First-principles data

Task: estimate the LDA result for LiZrRuSb (space group F-43m, no. 216).
Answer: cell volume per atom 15.8 Å³ per atom

Task: estimate the rigid-ion Morse (force field) result for Sr3Ca3GeO8 (space group C2/m, no. 12) (-3% biaxial strain in the (001) plane).
Answer: cell volume per atom 14.7 Å³ per atom

Task: estimate the r2SCAN result for Ir3InAl2 (space group P4/mmm, no. 123).
Answer: cell volume per atom 14.6 Å³ per atom

Q: What does PET-OMat-S (machine-learned potential) give for Cs3RbTe2 (space group P-4m2, no. 115) (-1.5% biaxial strain in the (001) plane)?
A: The cell volume per atom is 58.0 Å³ per atom.

Q: What does r2SCAN give for Fe3Ni4Al (space group I4/mmm, no. 139)?
A: The cell volume per atom is 11.4 Å³ per atom.

Q: What does r²SCANh give for In5SnIrSi2O8S (space group I4, no. 79)?
A: The cell volume per atom is 15.0 Å³ per atom.

Task: estimate the PBEsol result for HfRuCoSi (space group F-43m, no. 216).
Answer: cell volume per atom 13.7 Å³ per atom

Task: estimate the vdW-DF-cx result for YBiTe (space group P4/nmm, no. 129).
Answer: cell volume per atom 29.2 Å³ per atom